First-principles data

Calculations on AlGa₂P₃ (P3m1) with DFT-PBEsol yield a cell volume of 121.3 Å³ and a number of atoms in the cell of 6.
Calculations on HoThSbO₂ (P4/mmm) with DFT (r2SCAN) yield a unit cell volume of 196.7 Å³ and a number of atoms in the cell of 10.
With r²SCAN+rVV10, we obtain for Ag₂MoBr₆ (R3̄) a conventional cell volume (hexagonal axes) of 727.9 Å³, a number of formula units Z of 3 and a volume per atom of 26.96 Å³.
Calculations on MoSi₂C₃ (Imm2) with hybrid DFT (HSE06) yield a cell volume V (12 atoms) of 133.1 Å³.